DFT results

Compound	Space group	Theory	Remark	Result
Y4Mg3Fe	P4/mmm	DFT-r2SCAN	-	mean spins within spheres (Fe) 2.96 μB
Ti6FeZn	I4/mmm	DFT-r2SCAN	-	mean spins within spheres (Fe) 1.72 μB
Y2MnC2	Pnma	DFT-r2SCAN	With all its spins parallel, the crystal lies 31 meV per spin above this order in r2SCAN, which is far less than in the model. So its spins don't follow the model, and none of these values can be relied on	mean spins within spheres (Mn) 1.09 μB